| Formula | Space group | Functional | Result |
|---|---|---|---|
| Hf2(CN2)F6 | Cmmm, No. 65 | r²SCANh | volume of the unit cell 732.2 Å³; number of formula units Z 4 |
| zinc-blende InSb | F-43m | PET-OMAD-S (machine-learned potential) | conventional cell volume 276.8 Å³; number of atoms in the cell 8 |
| GdSn2 intermetallic | Cmcm, No. 63 | r²SCAN | volume of the conventional unit cell 321.6 Å³; number of atoms in the cell 12 |
| Ti4C3N | Pm-3m, No. 221 | PBE | volume of the conventional unit cell 80.10 Å³; number of formula units Z 1; volume per atom 10.01 Å³ |
| BePb3S4 (beryllium lead sulfide) | P-43m, No. 215 | MACE-MPA-0 (machine-learned potential) | volume of the conventional unit cell (Z = 1) 231.6 Å³ |
| nickel germanide | F-43m, No. 216 | LDA | cell volume (8 atoms) 137.5 Å³ |
| Cs2Ru8Ir4Al7Ge3Si2 | I4/mmm, No. 139 | r²SCAN+rVV10 | conventional cell volume (52 atoms) 921.4 Å³ |
| Cd2Hg2SeTe3 | Amm2, No. 38 | r²SCAN | unit cell volume 541.6 Å³; number of formula units Z 2 |
| rock-salt barium monoxide | - | r²SCAN | cell volume V (Z = 4) 170.3 Å³; volume per atom 21.28 Å³ |
| Pr2NdSi4 (praseodymium neodymium silicide) | Immm, No. 71 | rev-vdW-DF2 | volume of the unit cell 316.0 Å³; number of formula units Z 2; volume per atom 22.57 Å³ |
| Zr4MnPd3 intermetallic | P4/mmm, No. 123 | HISS | cell volume (Z = 1) 144.0 Å³ |
| PdF2 | P21/c | r²SCAN+rVV10 | unit cell volume 83.64 Å³; number of formula units Z 2; volume per atom 13.94 Å³ |
| Ba3SrZn2As2Sb2 | Pm, No. 6 | HSE06 | conventional cell volume 345.1 Å³; number of atoms in the cell 10 |
| AgCuIn2S4 (silver copper indium sulfide) | I-42m, No. 121 | r²SCAN | volume of the conventional unit cell 364.5 Å³; number of formula units Z 2; volume per atom 22.78 Å³ |
| AgBiO2 (silver bismuth oxide) | P63/mmc, No. 194 | r²SCAN | unit cell volume (Z = 2) 147.0 Å³ |
| HfCuZn | P-62m | r²SCAN | volume of the unit cell 140.5 Å³; number of atoms in the cell 9 |
| K2TiO2Se | Cmcm, No. 63 | r²SCAN+rVV10 | cell volume 472.6 Å³; number of formula units Z 4 |
| Ca2Cu2AsSb | Pmmn, No. 59 | PBEsol | unit cell volume 250.4 Å³; number of formula units Z 2 |
| cubic potassium trifluorozincate | - | MACE-MPA-0 (machine-learned potential) | conventional cell volume 70.97 Å³; number of atoms in the cell 5 |
| GdPtSi | I41md | r²SCAN | volume of the conventional unit cell (12 atoms) 244.8 Å³ |
| Y2BeSi2 (yttrium beryllium silicide) | Cmcm, No. 63 | r²SCAN | unit cell volume 385.0 Å³; number of atoms in the cell 20 |
| Tm3O4F | C2/m, No. 12 | r²SCAN | unit-cell volume 449.3 Å³; number of atoms in the cell 32; volume per atom 14.04 Å³ |
| cubic perovskite YRh3B | - | PET-OMat-S (machine-learned potential) | volume of the unit cell 73.95 Å³; number of atoms in the cell 5; volume per atom 14.79 Å³ |
| NdCuGa3 intermetallic | I4mm, No. 107 | LDA+U | unit cell volume 173.5 Å³; number of formula units Z 2 |